Holes in AgAuP3 (C2/m) was studied in HSE06 with spin–orbit coupling, where its highest power factor over relaxation time (300 K) equals 3.7 ×10¹⁰ W/(m K² s), its highest power factor over relaxation time (600 K) equals 13 ×10¹⁰ W/(m K² s) and its highest power factor over relaxation time (900 K) equals 27 ×10¹⁰ W/(m K² s). Within DFT-r2SCAN, LaHfAuAs3 (P21/m) is found to have a mean Bader basin volume (La) of 21.9 Å³, a mean Bader basin volume (Hf) of 13.9 Å³, a mean Bader basin volume (Au) of 21.6 Å³ and a mean Bader basin volume (As) of 26.9 Å³. Within DFT-r2SCAN, CaAg4Al8Si (P4mm) is found to have a permittivity at 633 nm (ε1) of 6.1 and a permittivity at 633 nm (ε2) of 14. Within DFT-r2SCAN, CaYSn6 (P4/mmm) is found to have an absorption of a small sphere in water (400 to 700 nm) of 11 μm²/μm³ and an absorption of a small sphere in water (700 to 1350 nm) of 2.1 μm²/μm³. P replacing N in beta-Si3N4 (6h position, fractional coordinates 0.33, 0.3, 0.25) was studied in DD-RSH-CAM, where its transition level above valence band (+1/0) equals 1.54 eV, its transition level below conduction band (+1/0) equals 5.37 eV, its transition level above valence band (0/-2) equals 5.82 eV and its transition level below conduction band (0/-2) equals 1.10 eV. Within DFT-r2SCAN, Zr3AuO (Cmcm) is found to have a theoretical band gap with spin-orbit coupling of 0.00 eV. Within PET-MAD-S 1.6 (machine-learned potential), MgCdZn2Te4 (R3m) is found to have a bulk modulus of 41 GPa. MoCoNi6 (Amm2) was studied in DFT-r2SCAN, where its energy of formation equals 0.05 eV/atom.